Calculated properties

Task: estimate the DFT (r2SCAN) result for CaO4Pd3 [Pm-3n, #223].
Answer: elastic constant (C11) 292 GPa, elastic constant (C12) 130 GPa and elastic constant (C44) 50.5 GPa